[r²SCAN] TmPdGa (Pnma): r2SCAN resistivity of a square wire of width 8 nm at 300 K, including any spin-orbit correction = 38.0 μΩ·cm, electron transport relaxation time τtr at 300 K (Drude model, r2SCAN, incl. any SOC correction) = 7.5 fs, electrical resistivity due to phonon scattering at 77 K in the Ziman approximation, using r2SCAN with any correction for spin-orbit interaction = 7.49 μΩ·cm, plasma frequency (r2SCAN, with any SOC correction) = 4.25 eV, r2SCAN phonon-limited temperature coefficient of resistivity α at 300 K with any correction for spin-orbit coupling = 0.345 % per K, ρ_max/ρ_min over directions (r2SCAN, SOC-corrected where applicable) = 2.02
[r²SCAN] MgZrH4 (R-3m): r2SCAN resistivity of a square wire of width 8 nm at 300 K, including any spin-orbit correction = 26.3 μΩ·cm, electron transport relaxation time τtr at 300 K (Drude model, r2SCAN, incl. any SOC correction) = 12.2 fs, electrical resistivity due to phonon scattering at 77 K in the Ziman approximation, using r2SCAN with any correction for spin-orbit interaction = 2.13 μΩ·cm, plasma frequency (r2SCAN, with any SOC correction) = 4.50 eV, r2SCAN phonon-limited temperature coefficient of resistivity α at 300 K with any correction for spin-orbit coupling = 0.440 % per K, maximum-to-minimum directional resistivity ratio = 10.45
[r²SCAN] ScRu4Si3 (R-3m), spin-orbit: if heavy: r2SCAN resistivity of a square wire of width 8 nm at 300 K, including any spin-orbit correction = 36.3 μΩ·cm
[r²SCAN] Sc3MgB4N2 (R-3m), spin-orbit: if heavy: r2SCAN resistivity of a square wire of width 8 nm at 300 K, including any spin-orbit correction = 41.0 μΩ·cm
[r²SCAN] Ti8CN7 (Fm-3m): r2SCAN resistivity of a square wire of width 8 nm at 300 K, including any spin-orbit correction = 25.8 μΩ·cm, electron transport relaxation time τtr at 300 K (Drude model, r2SCAN, incl. any SOC correction) = 6.4 fs, electrical resistivity due to phonon scattering at 77 K in the Ziman approximation, using r2SCAN with any correction for spin-orbit interaction = 1.39 μΩ·cm, plasma frequency (r2SCAN, with any SOC correction) = 6.03 eV, r2SCAN phonon-limited temperature coefficient of resistivity α at 300 K with any correction for spin-orbit coupling = 0.450 % per K, ρ_max/ρ_min over directions (r2SCAN, SOC-corrected where applicable) = 1.00
[r²SCAN] Y2MgSi2 (P4/mbm): r2SCAN resistivity of a square wire of width 8 nm at 300 K, including any spin-orbit correction = 38.6 μΩ·cm, electron transport relaxation time τtr at 300 K (Drude model, r2SCAN, incl. any SOC correction) = 19.4 fs, electrical resistivity due to phonon scattering at 77 K in the Ziman approximation, using r2SCAN with any correction for spin-orbit interaction = 3.66 μΩ·cm, plasma frequency (r2SCAN, with any SOC correction) = 2.74 eV, temperature coefficient of the phonon-limited resistivity at 300 K = 0.388 % per K, ρ_max/ρ_min over directions (r2SCAN, SOC-corrected where applicable) = 1.73
[r²SCAN] Na3MgAs (P4/nmm), spin-orbit: if heavy: r2SCAN resistivity of a square wire of width 8 nm at 300 K, including any spin-orbit correction = 31.7 μΩ·cm
[r²SCAN] Ni3CdZn2Al12 (P4/mmm), spin-orbit: if heavy: r2SCAN resistivity of a square wire of width 8 nm at 300 K, including any spin-orbit correction = 16.6 μΩ·cm
[r²SCAN] Ba2N (R-3m): r2SCAN resistivity of a square wire of width 8 nm at 300 K, including any spin-orbit correction = 69.5 μΩ·cm, Drude relaxation time at 300 K = 16.6 fs, electrical resistivity due to phonon scattering at 77 K in the Ziman approximation, using r2SCAN with any correction for spin-orbit interaction = 10.26 μΩ·cm, plasma energy ħω_p (r2SCAN) = 2.13 eV, r2SCAN phonon-limited temperature coefficient of resistivity α at 300 K with any correction for spin-orbit coupling = 0.369 % per K, ρ_max/ρ_min over directions (r2SCAN, SOC-corrected where applicable) = 20.02